Calculated properties

trigonal LiZnInAsP (space group P3m1) / DFT-r2SCAN / volume of the conventional unit cell (Z = 1): 100.6 Å³
rhombohedral GaAl₄N₂P₃ (space group R3m) / DFT-r2SCAN / volume of the conventional unit cell (hexagonal axes): 489.3 Å³ / number of formula units Z: 3 / volume per atom: 16.31 Å³
monoclinic KCaPO₄ (space group P2₁/c) / BLYP / volume of the conventional unit cell (56 atoms): 998.4 Å³
PbCl2-type BaCl₂ / DFT-PBEsol / volume of the conventional unit cell (12 atoms): 339.1 Å³ / volume per atom: 28.26 Å³
trigonal WTiS₂Se₂ (space group P3m1) / GFN1-xTB (tight binding) (remark: doubtful: it relaxed to a cell whose proportions differ from the given one's by over 8%) / volume of the conventional unit cell (Z = 1): 104.4 Å³
tetragonal ScCu₄As₂ (space group P4₂/mnm) / DFT-r2SCAN / volume of the conventional unit cell: 203.5 Å³ / number of formula units Z: 2 / volume per atom: 14.54 Å³
orthorhombic MgZn₂Se₃ (space group Immm) / DFT-PBEsol / volume of the conventional unit cell (12 atoms): 228.1 Å³
cubic Ba₂LaPaO₆ (space group Fm3̄m) / DFT-r2SCAN / volume of the conventional unit cell (Z = 4): 740.4 Å³ / volume per atom: 18.51 Å³